Within r2SCAN, Cr₄P₃ (C2/m) is found to have a net moment of 0.00 μB per atom.